Calculated properties

[MACE-MPA-0 (machine-learned potential)] AlGaCr4B4 in Cmmm: cell volume V = 190.9 Å³, number of atoms in the cell = 20
[HSE06 hybrid DFT] Zn2BeSTe2 in P63mc: unit-cell volume (12 atoms) = 284.4 Å³, volume per atom = 23.70 Å³
[r2SCAN meta-GGA] Hg6CdS7 in R3m: volume of the conventional unit cell (hexagonal axes) = 1090 Å³, number of atoms in the cell = 42
[r2SCAN meta-GGA] PdF4 in Fdd2: volume of the unit cell = 500.0 Å³, number of atoms in the cell = 40, volume per atom = 12.50 Å³